Simulation summary

When fluorite ThO2(110) deposited on cubic Cu3VS4(110) is calculated with r2SCAN+rVV10 with HSE06 band edges, the ΔEv (ThO2 relative to Cu3VS4) is -1.79 eV and the ΔEc (ThO2 relative to Cu3VS4) is 2.24 eV.
When pyroxene-type BiGaO3(010) deposited on orthorhombic InGaN2(010) [wurtzite (10-10)] is calculated with r2SCAN+rVV10 with HSE06 band edges, the ΔEv (BiGaO3 relative to InGaN2) is -0.627 eV and the ΔEc (BiGaO3 relative to InGaN2) is 0.719 eV.
When F-43m YNiBi(110) on I-42d ZnSnSb2(110) is calculated with r2SCAN+rVV10 with HSE06 band edges, the ΔEv (YNiBi relative to ZnSnSb2) is 0.371 eV and the ΔEc (YNiBi relative to ZnSnSb2) is 0.228 eV.
When orthorhombic AlInN2(100) [wurtzite (11-20)] deposited on cubic CdS(110) is calculated with r2SCAN+rVV10 with HSE06 band edges, the ΔEv (AlInN2 relative to CdS) is -0.42 eV and the ΔEc (AlInN2 relative to CdS) is -0.02 eV.
We ran r2SCAN+rVV10 with HSE06 band edges on hexagonal CdS(11-20) deposited on tetragonal HgI2(001) and found that its ΔEv (CdS relative to HgI2) is -0.243 eV and its ΔEc (CdS relative to HgI2) is 0.180 eV.
We ran r2SCAN+rVV10 with HSE06 band edges on orthorhombic PbZrO3(100) deposited on perovskite YScO3(001) and found that its ΔEv (PbZrO3 relative to YScO3) is 0.869 eV and its ΔEc (PbZrO3 relative to YScO3) is -1.90 eV.
We ran r2SCAN+rVV10 with HSE06 band edges on cubic SiC2N4(111) deposited on TiSi2-type RuAl2(001) and found that its ΔEv (SiC2N4 relative to RuAl2) is -3.07 eV and its ΔEc (SiC2N4 relative to RuAl2) is 1.90 eV.
We ran r2SCAN+rVV10 with HSE06 band edges on Ibam Ba2ZnSb2(010) on Pnma SrGd2O4(001) (remark: 4f levels left out) and found that its ΔEv (Ba2ZnSb2 relative to SrGd2O4) is 3.50 eV and its ΔEc (Ba2ZnSb2 relative to SrGd2O4) is -0.97 eV.
When rhombohedral NaErS2(0001) deposited on cubic GaAs(111)B, fit 3 is calculated with r2SCAN+rVV10 with HSE06 band edges (remark: 4f levels left out), the ΔEv (NaErS2 relative to GaAs) is -1.72 eV and the ΔEc (NaErS2 relative to GaAs) is 0.115 eV.
We ran r2SCAN+rVV10 with HSE06 band edges on Pnma Sr2Si(100) on Fm-3m Mg2Ge(110) and found that its ΔEv (Sr2Si relative to Mg2Ge) is -0.22 eV and its ΔEc (Sr2Si relative to Mg2Ge) is 0.15 eV.
We ran r2SCAN+rVV10 with HSE06 band edges on P42/mnm ZnF2(110) on I41/amd ZrSiO4(100) and found that its ΔEv (ZnF2 relative to ZrSiO4) is -0.438 eV and its ΔEc (ZnF2 relative to ZrSiO4) is -0.774 eV.
We ran r2SCAN+rVV10 with HSE06 band edges on rhombohedral YOF(0001) deposited on triclinic Bi4O7(010) and found that its ΔEv (YOF relative to Bi4O7) is -2.41 eV and its ΔEc (YOF relative to Bi4O7) is 2.16 eV.
We ran r2SCAN+rVV10 with HSE06 band edges on tetragonal CaO2(001) deposited on orthorhombic AlGaN2(010) [wurtzite (10-10)] and found that its ΔEv (CaO2 relative to AlGaN2) is -0.04 eV.
When Pnma YCuS2(101) on P63mc CdSe(11-20) is calculated with r2SCAN+rVV10 with HSE06 band edges, the ΔEv (YCuS2 relative to CdSe) is -0.01 eV and the ΔEc (YCuS2 relative to CdSe) is 1.19 eV.
When zinc-blende ZnTe(110) deposited on tetragonal HfO2(100) is calculated with r2SCAN+rVV10 with HSE06 band edges, the ΔEv (ZnTe relative to HfO2) is 2.89 eV and the ΔEc (ZnTe relative to HfO2) is -1.38 eV.
We ran r2SCAN+rVV10 with HSE06 band edges on hexagonal WS2(0001) deposited on chalcopyrite MgGeAs2(110) and found that its ΔEv (WS2 relative to MgGeAs2) is -0.08 eV and its ΔEc (WS2 relative to MgGeAs2) is -0.09 eV.